DFT results

## NdAlGe [I41md, No. 109]
r2SCANh results
volume of the conventional unit cell: 265.9 Å³
number of formula units Z: 4

## 2H-CuAlO2 [P63/mmc, No. 194]
DFT-PBE results
cell volume: 82.25 Å³
number of atoms in the cell: 8

## UPuCl6 [R-3]
r2SCAN+U results
volume of the conventional unit cell (hexagonal axes, 24 atoms): 754.8 Å³

## Ba3Pb3Nb4S16 [C2/m, No. 12]
DFT-PBEsol results
volume of the conventional unit cell (52 atoms): 1417 Å³